Simulation summary

Formula	Space group	Functional	Result
tetragonal RbGaTe2	I4/mcm	r2SCAN+rVV10	computed least direct gap with spin-orbit coupling 1.38 eV
orthorhombic Zr3CoRh2	Cmmm	r2SCAN meta-GGA	field gradient Vzz (Co) -0.72 ×10²¹ V/m²; field gradient's asymmetry (Co) 0.82; quadrupole coupling size (Co) 7.36 MHz; highest NQR line (Co) 1.46 MHz
tetragonal CaZnSn2	P4/mmm	r2SCAN meta-GGA	magnetic moment 0.00 μB per atom
tetragonal Ta3VMn4	P4/mmm	r2SCAN meta-GGA	mean interband ε2 from 800 to 2500 nm 29